First-principles data

At the r2SCAN level, D019 Mn<sub>3</sub>Ge shows a vibrational contribution to the entropy at 50 K of 8.0 J/(mol K), a vibrational contribution to the entropy at 100 K of 36.4 J/(mol K), a vibrational contribution to the entropy at 200 K of 88.8 J/(mol K), a vibrational contribution to the entropy at 298 K of 125.2 J/(mol K), a vibrational contribution to the entropy at 600 K of 192.8 J/(mol K) and a vibrational contribution to the entropy at 1000 K of 243.2 J/(mol K). According to PBEsol+DMFT, TaNb<sub>3</sub>As<sub>4</sub> (C2) has an electronic specific heat coefficient of 0.824 mJ/(mol K²). At the r2SCAN level, BaRh<sub>3</sub>Si<sub>6</sub> (Cmcm) shows a distance to the convex hull of 144 meV/atom, an atomisation energy per atom of 5.15 eV atom⁻¹, a density of states at the Fermi level of 0.31 per eV per atom, a Sommerfeld parameter γ from the bare DOS at E<sub>F</sub> of 7.2 mJ/(mol K²) and a density ρ of 5.83 g/cm3. At the r2SCAN level, Ca5PtGe2 (I4/mcm) shows a distance to the convex hull of 83 meV/atom, an atomisation energy per atom of 3.70 eV atom⁻¹, a density of states at the Fermi level of 0.30 per eV per atom, a Sommerfeld parameter γ from the bare DOS at E<sub>F</sub> of 5.68 mJ/(mol K²), a density ρ of 4.23 g/cm3 and a formation energy per atom including spin-orbit coupling of -0.703 eV atom⁻¹. According to PET-MAD, harmonic, at constant volume, on a structure that the potential relaxed and DFT didn't, YGeO<sub>3</sub> (C2/m) has a harmonic heat capacity at 298 K by a learned potential of 97.0 J/(mol K). At the r²SCAN+rVV10 level, Co(C<sub>2</sub>H<sub>8</sub>N<sub>2</sub>)(C<sub>2</sub>O<sub>4</sub>) (P-1) shows a vibrational contribution to the entropy at 50 K of 15 J/(mol K), a vibrational contribution to the entropy at 100 K of 55 J/(mol K), a vibrational contribution to the entropy at 200 K of 137 J/(mol K), a vibrational contribution to the entropy at 298 K of 205 J/(mol K), a vibrational contribution to the entropy at 600 K of 376 J/(mol K) and a vibrational contribution to the entropy at 1000 K of 549 J/(mol K). According to PBEsol+DMFT, Fe<sub>2</sub>S<sub>3</sub>N (Pm) has an electronic specific heat coefficient of 62.34 mJ/(mol K²). At the r2SCAN level, Sc<sub>6</sub>NiCu<sub>5</sub> (Cmmm) shows a distance to the convex hull of 0.0 meV/atom, an atomisation energy per atom of 4.33 eV atom⁻¹, a density of states at the Fermi level of 0.62 per eV per atom, a Sommerfeld parameter γ from the bare DOS at E<sub>F</sub> of 17.5 mJ/(mol K²) and a density ρ of 5.35 g/cm3. At the r²SCAN+rVV10 level, Ba<sub>6</sub>Bi<sub>2</sub>PTe (P2<sub>1</sub>/c) shows a distance to the convex hull of 86 meV/atom, an atomisation energy per atom of 3.74 eV atom⁻¹, a density of states at the Fermi level of 0.29 per eV per atom, a Sommerfeld parameter γ from the bare DOS at E<sub>F</sub> of 6.8 mJ/(mol K²), a density ρ of 5.14 g/cm3 and a formation energy per atom including spin-orbit coupling of -1.279 eV atom⁻¹. At the r²SCAN+U level, orthorhombic YCoO<sub>3</sub> shows a mean atomic volume V<sub>at</sub> (T = 300 K) of 10.36 Å3/atom, a mass density at 300 K of 6.28 g/cm3, a static-lattice bulk modulus of 219 GPa, a volumetric elastic modulus at 0 K of 213 GPa, a volumetric elastic modulus at 300 K of 210 GPa and an isobaric heat capacity at 300 K of 94.0 J/(mol K). According to PBEsol+DMFT, the (0001) facet of NiSn<sub>3</sub> (P6<sub>3</sub>/m) (d<sub>slab</sub> = 4.0 Å) has an electronic specific heat coefficient of 14.072 mJ/(mol K²). At the PBEsol+DMFT level, the (101) surface of GdFe2B2 (I4/mmm) (13.4 Å film) shows an electronic specific heat coefficient of 31.150 mJ/(mol K²). At the r²SCAN+rVV10, harmonic level, La<sub>3</sub>ZnSi<sub>2</sub> (Cmcm) (element: Zn) shows a ratio of the frequencies just above and just below the lowest phonon gap in r2SCAN (1 for a gapless spectrum) of 1.28, a zero-point energy (ZPE) calculated with r2SCAN of 27.7 meV/atom, a vibrational entropy S<sub>vib</sub> at 298 K (r2SCAN) of 222.6 J/(mol K), a zinc phonon band centre ω<sub>av</sub> (r2SCAN) of 127 cm⁻¹, a r²SCAN average force constant of zinc of 68 N/m and an RMS displacement of Zn along one axis at 0 K (r2SCAN+rVV10) of 0.0477 angstrom. At the PET-MAD, harmonic, on a structure that the potential relaxed and DFT didn't level, Mg<sub>3</sub>ScN<sub>3</sub> (P6<sub>3</sub>/mmc) shows an upper edge divided by lower edge of the lowest-frequency gap in the phonon spectrum computed with a machine-learning force field (1 without a gap) of 1.03, a MLIP zero-point energy E<sub>ZPE</sub> of 70.5 meV/atom and a vibrational entropy at 298 K from a machine-learning potential of 115.5 J/(mol K). According to PBEsol+DMFT, NbPd<sub>3</sub>Au<sub>5</sub> (Imm2) has an electronic specific heat coefficient of 22.212 mJ/(mol K²). At the r2SCAN level, BaCaSbF<sub>7</sub> (P2<sub>1</sub>/c) shows a C<sub>V</sub> at 50 K of 58 J/(mol K), a C<sub>V</sub> at 100 K of 129 J/(mol K), a C<sub>V</sub> at 200 K of 200 J/(mol K), a C<sub>V</sub> at 298 K of 224 J/(mol K), a C<sub>V</sub> at 600 K of 243 J/(mol K) and a C<sub>V</sub> at 1000 K of 247 J/(mol K).